1. ZrGa2 in I4/mmm: r2SCAN unit-cell volume (Z = 4) 215.4 Å³, volume per atom 17.95 Å³
2. ThRuIrAs2 in P4/nmm: r2SCAN volume of the unit cell (10 atoms) 182.6 Å³